* Mo2Ga2C (P63/mmc), (0001) facet: DFT-r2SCAN (remark: on (0001), with the saddle 0.36 eV below the gas) barrier to splitting gaseous H2O in r2SCAN 0.00 eV
* hafnium digermanide (Cmcm), (021) facet: DFT-r2SCAN (remark: on (021), with the saddle 0.25 eV below the gas) barrier to splitting gaseous H2O in r2SCAN 0.00 eV
* B2 PdCu (Pm-3m), (110) surface: DFT-r2SCAN (remark: on (110), O next to Cu and Pd, H to Pd) barrier to splitting gaseous H2O in r2SCAN 0.58 eV, barrier to splitting adsorbed H2O in r2SCAN 0.93 eV, transition-state energy for splitting H2O in r2SCAN 0.58 eV